Computed values

BaPbO3 (No. 74) | r2SCAN | magnetic moment 0.00 μB/formula unit
Ba4GaI3 (C2/m) | r2SCAN+rVV10 | magnetic moment 0.00 μB/formula unit
MoMn3As3 (No. 12) | r2SCAN+rVV10 | magnetic moment 0.05 μB/formula unit
Ca4HfSi4O14·5H2O (No. 1) | r2SCAN+rVV10 | magnetic moment 0.00 μB/formula unit
LaLuCu2 (No. 225) | r2SCAN | magnetic moment 0.00 μB/formula unit
Sb3O2F5 (No. 13) | r2SCAN+rVV10 | magnetic moment 0.00 μB/formula unit
CsK3Te (No. 221) | r2SCAN+rVV10 | magnetic moment 0.00 μB/formula unit
LiLa3MnSb4 (I212121) | r2SCAN | magnetic moment 0.00 μB/formula unit
La5N4 (No. 87) | r2SCAN | magnetic moment 0.00 μB/formula unit
CoNiCu (No. 12) | PBE (remark: another spin order may be lower) | magnetic moment 2.17 μB/formula unit
TiCl3 (No. 2) | r2SCAN+rVV10 | magnetic moment 0.00 μB/formula unit
K2Pd2Se (No. 139) | r2SCAN | magnetic moment 0.00 μB/formula unit
Cs2CuMnI2Cl4 (Fmmm) | r2SCAN (remark: another spin order may be lower) | magnetic moment 4.0 μB/formula unit
SiH3Br (No. 14) | r2SCAN+rVV10 | magnetic moment 0.00 μB/formula unit
CuSbS (No. 62) | HSE06 | magnetic moment 0.00 μB/formula unit
Nd2Ta2O7Cl2 (No. 12) | r2SCAN (remark: 4f moments left out) | magnetic moment 0.00 μB/formula unit